Computed values

| formula | symmetry | functional | result |
|---|---|---|---|
| Ba3Al2Ge2 | Immm | r2SCAN | avg. Bader charge (Ba) 1.16 e; avg. Bader charge (Al) 0.35 e; avg. Bader charge (Ge) -2.09 e |
| Sr6P3O | Cmc21 | r²SCAN+rVV10 | avg. Bader charge (Sr) 1.37 e; avg. Bader charge (P) -2.22 e; avg. Bader charge (O) -1.56 e |
| SrNbTeO6 | P-31c | r2SCAN | avg. Bader charge (Sr) 1.72 e; avg. Bader charge (Nb) 2.76 e; avg. Bader charge (Te) 2.97 e; avg. Bader charge (O) -1.24 e |
| Ir₃RhY₂Si₄ | P-4m2 | r2SCAN | avg. Bader charge (Y) 1.79 e; avg. Bader charge (Rh) -0.99 e; avg. Bader charge (Ir) -1.69 e; avg. Bader charge (Si) 0.62 e |
| BeSnAsP | Cc | r2SCAN | avg. Bader charge (Be) 1.59 e; avg. Bader charge (Sn) 0.91 e; avg. Bader charge (As) -1.15 e; avg. Bader charge (P) -1.34 e |
| YCsTe₃O₈ | R-3 | r2SCAN | avg. Bader charge (Cs) 0.89 e; avg. Bader charge (Y) 2.33 e; avg. Bader charge (Te) 2.35 e; avg. Bader charge (O) -1.29 e |
| CrAgS₂ | R3m | r2SCAN | avg. Bader charge (Ag) 0.44 e; avg. Bader charge (Cr) 1.41 e; avg. Bader charge (S) -0.92 e |
| ordered CoSn₀.₅Ge₀.₅ | P2₁/c | r2SCAN | avg. Bader charge (Co) -0.24 e; avg. Bader charge (Sn) 0.41 e; avg. Bader charge (Ge) 0.06 e |
| monoclinic Cu₂SiS₃ | - | r2SCAN | avg. Bader charge (Cu) 0.55 e; avg. Bader charge (Si) 2.54 e; avg. Bader charge (S) -1.21 e |
| YbPbCs₂Cl₆ | Fm-3m | r²SCAN+rVV10 | avg. Bader charge (Cs) 0.89 e; avg. Bader charge (Pb) 1.30 e; avg. Bader charge (Yb) 1.61 e; avg. Bader charge (Cl) -0.78 e |
| AgPoF₆ | Fm-3m | r2SCAN | avg. Bader charge (Ag) 1.21 e; avg. Bader charge (Po) 2.92 e; avg. Bader charge (F) -0.69 e |
| K5Pu3O12 | P-62m | r²SCAN+U | avg. Bader charge (K) 0.87 e; avg. Bader charge (Pu) 2.67 e; avg. Bader charge (O) -1.03 e |
| Mg5Pt6In | Immm | r2SCAN | avg. Bader charge (Mg) 1.63 e; avg. Bader charge (Pt) -1.48 e; avg. Bader charge (In) 0.75 e |
| cubic antiperovskite SnSr₃O | - | r²SCAN+rVV10 | avg. Bader charge (Sr) 1.34 e; avg. Bader charge (Sn) -2.46 e; avg. Bader charge (O) -1.56 e |
| Re4Si7 | Cm | r2SCAN | avg. Bader charge (Re) -0.73 e; avg. Bader charge (Si) 0.42 e |
| AlZnLa₂ | Pmm2 | r2SCAN | avg. Bader charge (La) 1.03 e; avg. Bader charge (Zn) -1.01 e; avg. Bader charge (Al) -1.05 e |